Task: estimate the r²SCAN result for hexagonal O12SSi3Yb5 [P63/m].
Answer: ΔE_hull 0.0 meV/atom, E_coh 6.22 eV per atom, DOS at EF 0.91 per eV per atom, bare electronic specific heat coefficient γ 44.9 mJ/(mol K²), theoretical density 7.34 g/cc and formation energy with SOC -3.327 eV per atom
Experimentally, it has a density of 7.34 g/cm³ (hexagonal, single crystal, X-ray density).

Task: estimate the r²SCAN, harmonic, at constant volume result for rhombohedral B6CdHfO18Sr6 [R-3] (element: Sr).
Answer: harmonic heat capacity at 298 K by r2SCAN 547 J/(mol K)

Task: estimate the r²SCAN result for monoclinic La-Ga-Al compound La8GaAl2 [C2/m].
Answer: ΔE_hull 34 meV/atom, E_coh 4.06 eV per atom, DOS at EF 0.94 per eV per atom, bare electronic specific heat coefficient γ 24.4 mJ/(mol K²) and theoretical density 5.94 g/cc

Task: estimate the PET-OMAD-S (machine-learned potential) result for tetragonal yttrium scandium vanadium oxide YScV2O8 [I-4m2].
Answer: average linear thermal expansion coefficient at 300 K 5.693 ppm/K, in-plane (⊥ c) coefficient of linear thermal expansion at 300 K 2.792 ppm/K, CTE ∥ c at 300 K 11.49 ppm/K, mode-averaged Grüneisen parameter at T = 300 K 0.954, Cp at 300 K 224.4 J/(mol K) and 298.15 K entropy 230.8 J/(mol K)